{"compound": "Fe5Co6Ir", "space_group": "Cmmm", "method": "r²SCAN", "magnetic moment per atom [μ_B/atom]": 2.24}
{"compound": "tetragonal bismuth oxyiodide", "space_group": "P4/nmm", "method": "r²SCAN+rVV10", "magnetic moment per atom [μ_B/atom]": 0.00}